[r2SCAN] trigonal SrGeWO6 (P312, #149): distance to the next valence band = 0.00 eV
[r2SCAN] Ag3B5O9 (P212121): bulk modulus = 81 GPa